Calculated properties

r2SCAN+U predicts that Ag<sub>7</sub>NiF<sub>12</sub> (No. 148) has a total spin moment of 5.0 μB per formula unit. r2SCAN gives VMnGa<sub>5</sub> (No. 65) a total spin moment of 2.95 μB per formula unit. r2SCAN gives SrCaNi<sub>2</sub>H<sub>6</sub> (No. 225) a total spin moment of 0.00 μB per formula unit. r2SCAN predicts that LuV<sub>17</sub>B<sub>36</sub> (No. 191) has a total spin moment of 0.00 μB per formula unit. r2SCAN predicts that Ca6Mg23 (Fm-3m) has a total spin moment of 0.00 μB per formula unit. r2SCAN predicts that Rh<sub>2</sub>In (No. 62) has a total spin moment of 0.00 μB per formula unit. PBEsol gives spinel mercury chromium sulfide a total spin moment of 5.97 μB per formula unit. PBEsol predicts that Na<sub>2</sub>Zn<sub>11</sub>Al<sub>6</sub> (No. 166) has a total spin moment of 0.00 μB per formula unit. r2SCAN+rVV10 predicts that lead sulfide (PbS) (No. 194) has a total spin moment of 0.00 μB per formula unit. r2SCANh gives lead tetrafluoride (PbF<sub>4</sub>) (No. 139) a total spin moment of 0.00 μB per formula unit. r2SCAN gives Sr4Al6WO16 (I-43m) a total spin moment of 0.00 μB per formula unit. r2SCAN predicts that SrBiO<sub>2</sub>I (No. 107) has a total spin moment of 0.00 μB per formula unit.